Calculated properties

formula  symmetry  functional  volume in the random-phase approximation [Å³ per atom]
NaAlTiO4  Pmc21  the RPA on the volume (on PBEsol's orbitals)  9.81
Zn2TeS  I-42d  the RPA on the volume (on r2SCAN's orbitals)  23.75